crystal	space group	theory	result
LiCu$_{2}$P$_{2}$	I4/mmm, tetragonal	r²SCAN+rVV10	unit cell volume (10 atoms) 139.8 Å³
Hf$_{3}$S	R-3c, rhombohedral	MS1	unit cell volume (hexagonal axes) 487.9 Å³; number of atoms in the cell 24; volume per atom 20.33 Å³
Ba$_{2}$ScAsO$_{6}$	Fm-3m, cubic	SevenNet-0 (machine-learned potential)	unit cell volume (Z = 4) 532.1 Å³
Hf$_{3}$Ni$_{4}$As$_{4}$	Pm, monoclinic	r2SCAN	cell volume V (11 atoms) 173.7 Å³; volume per atom 15.79 Å³
Ti$_{16}$Ge$_{7}$C$_{6}$	P3m1, trigonal	r2SCAN	cell volume V (29 atoms) 406.0 Å³
SnGe$_{2}$C$_{2}$	Imm2, orthorhombic	HSE06	unit-cell volume (20 atoms) 319.8 Å³; volume per atom 15.99 Å³
TmCuMo2O8	C2/c	r2SCAN	unit cell volume 542.4 Å³; number of formula units Z 4; volume per atom 11.30 Å³
Al2PSb	P3m1	PET-OMat-S (machine-learned potential)	cell volume V 101.1 Å³; number of atoms in the cell 4
ZnAl2O4 spinel	Fd-3m	B3LYP	conventional cell volume (Z = 8) 538.2 Å³
Sr$_{2}$IrGa$_{2}$	C2/m, monoclinic	MACE-MPA-0 (machine-learned potential)	unit cell volume 528.0 Å³; number of formula units Z 4
MgPb$_{4}$S$_{3}$Se$_{2}$	I4/mmm, tetragonal	HSE06	volume of the conventional unit cell 532.9 Å³; number of formula units Z 2
Cs$_{2}$MgH$_{2}$F$_{2}$	I4/mmm, tetragonal	HSE06	unit cell volume 269.1 Å³; number of atoms in the cell 14
BaPt2Ga3	Cmcm	r2SCAN	cell volume V (24 atoms) 479.5 Å³; volume per atom 19.98 Å³
ScTaO4	P-4m2	r²SCAN+D3(BJ)	unit cell volume 62.47 Å³; number of formula units Z 1; volume per atom 10.41 Å³
AlCr$_{2}$TiN$_{4}$	Imma, orthorhombic	r2SCAN	cell volume V 284.8 Å³; number of formula units Z 4
4H-germanium carbide	-	PBEsol	conventional cell volume (8 atoms) 95.04 Å³; volume per atom 11.88 Å³
Mg4ScAlO7	P63/mmc	r2SCAN	unit-cell volume 292.3 Å³; number of atoms in the cell 26
sodium iron arsenide	P4/nmm, tetragonal	r2SCAN	unit-cell volume (6 atoms) 113.2 Å³; volume per atom 18.86 Å³
Pd5Ag3	Cmmm	r2SCAN	cell volume V 251.5 Å³; number of atoms in the cell 16
Li$_{3}$Lu$_{3}$Te$_{2}$O$_{12}$	Ia-3d, cubic	HSE06	volume of the conventional unit cell (Z = 8) 1795 Å³
Pb$_{3}$Nb$_{2}$TiO$_{9}$	P-3m1, trigonal	HISS	unit cell volume 190.8 Å³; number of atoms in the cell 15; volume per atom 12.72 Å³
Sn$_{2}$SeTe	R-3m, rhombohedral	r2SCAN	volume of the conventional unit cell (hexagonal axes) 354.4 Å³; number of formula units Z 3
MgHg$_{3}$S$_{2}$Se$_{2}$	R3m, rhombohedral	SevenNet-l3i5 (machine-learned potential)	cell volume (hexagonal axes) 670.6 Å³; number of formula units Z 3; volume per atom 27.94 Å³
Pd$_{9}$Zn$_{9}$Si$_{2}$	P2$_{1}$/c, monoclinic	r2SCAN	unit cell volume (Z = 4) 1163 Å³
AlMoO$_{3}$	P-31m, trigonal	r2SCAN	cell volume (Z = 2) 117.1 Å³; volume per atom 11.71 Å³
Pb$_{2}$Si$_{4}$CGe$_{5}$	P3m1, trigonal	PBEsol	unit-cell volume 248.3 Å³; number of atoms in the cell 12
LuAg$_{2}$	I4/mmm, tetragonal	PET-OMAD-S (machine-learned potential)	unit-cell volume (6 atoms) 118.3 Å³; volume per atom 19.72 Å³
NbW$_{3}$S$_{2}$Se$_{6}$	Pm, monoclinic	GFN1-xTB (tight binding)	unit cell volume 216.0 Å³; number of atoms in the cell 12
TiTa$_{2}$NbC$_{4}$	I-4m2, tetragonal	PBEsol	unit cell volume (16 atoms) 171.5 Å³
HfTi2SSe5	P3m1	r²SCAN+D3(BJ)	volume of the unit cell (9 atoms) 202.3 Å³; volume per atom 22.48 Å³
Ti$_{3}$Ni$_{3}$Ge$_{2}$Si	P-62m, hexagonal	PET-OMat-S (machine-learned potential)	unit cell volume (9 atoms) 123.0 Å³
Nb2S	C2/m	r2SCAN	unit cell volume 423.9 Å³; number of atoms in the cell 24